First-principles data

## CoRh2GeO6 [R3]
r²SCAN+U results
unit-cell volume (hexagonal axes, Z = 3): 306.3 Å³

## Mn2WGe [P4/mmm, tetragonal]
rSCAN results
unit-cell volume (4 atoms): 49.87 Å³
volume per atom: 12.47 Å³

## NbBiCa2O6 [I4/m, tetragonal]
MACE-MPA-0 (machine-learned potential) results
unit-cell volume (Z = 2): 292.9 Å³

## matlockite-type BaHCl
PET-MAD-S 1.6 (machine-learned potential) results
unit-cell volume (Z = 2): 139.4 Å³

## Rh3Mn2Ge [P-3m1, trigonal]
r2SCAN meta-GGA results
unit-cell volume: 82.75 Å³
number of formula units Z: 1

## BaSr2CaTa2O9 [P-3m1]
r²SCAN+D3(BJ) results
unit-cell volume (Z = 1): 211.6 Å³

## BiSeI [Pnma]
BEEF-vdW results
unit-cell volume: 455.4 Å³
number of atoms in the cell: 12
volume per atom: 37.95 Å³

## ZnLaSi [P6_3/mmc, hexagonal]
HISS results
unit-cell volume (Z = 2): 135.0 Å³

## BiCaNa [P6_3/mmc, hexagonal]
r²SCAN+rVV10 results
unit-cell volume: 176.4 Å³
number of formula units Z: 2

## IrRuMo3Nb3 [Pmm2, orthorhombic]
PET-OMat-S (machine-learned potential) results
unit-cell volume (Z = 1): 131.0 Å³
volume per atom: 16.37 Å³

## BaAs2Bi [C2/m, monoclinic]
GGA-PBEsol results
unit-cell volume: 479.8 Å³
number of atoms in the cell: 16

## RhCu3Pd2 [P4/mmm]
GGA-PBEsol results
unit-cell volume (6 atoms): 77.36 Å³

## ZnRh2Cu [I-4m2, tetragonal]
r2SCAN meta-GGA results
unit-cell volume (Z = 2): 105.5 Å³

## Cu2AgAsTe4 [I-42m, tetragonal]
r2SCAN meta-GGA results
unit-cell volume: 448.3 Å³
number of atoms in the cell: 16

## Al6Pd5 [P-3m1, trigonal]
r2SCAN meta-GGA results
unit-cell volume: 165.1 Å³
number of formula units Z: 1
volume per atom: 15.01 Å³

## SrMg5Te2Se4 [C2]
PET-OMAD-S+D3(BJ) (machine-learned potential) results
unit-cell volume (Z = 2): 541.7 Å³

## TaInSe2 [P-6m2]
SCAN+rVV10 results
unit-cell volume (Z = 1): 93.14 Å³

## Ge2Si [Fm-3m, cubic]
GFN1-xTB (tight binding) results
unit-cell volume (12 atoms): 235.8 Å³
volume per atom: 19.65 Å³

## CuPt-type GaCuS2
PET-MAD-S 1.6 (machine-learned potential) results
unit-cell volume (hexagonal axes): 206.6 Å³
number of formula units Z: 3

## UCeRb2N4 [P2/m, monoclinic]
r2SCAN meta-GGA results
unit-cell volume: 147.8 Å³
number of atoms in the cell: 8

## CoFeB [Ima2, orthorhombic]
GGA-PBE results
unit-cell volume: 106.4 Å³
number of formula units Z: 4

## RuBi2LaO6 [R3, rhombohedral]
GGA-PBE results
unit-cell volume (hexagonal axes, 30 atoms): 464.5 Å³

## ZnMg4S2Se3 [Imm2, orthorhombic]
PET-MAD-S 1.6 (machine-learned potential) results
unit-cell volume (20 atoms): 482.3 Å³

## Ga3Hf2Sc [Imm2, orthorhombic]
r2SCAN meta-GGA results
unit-cell volume (48 atoms): 903.8 Å³
volume per atom: 18.83 Å³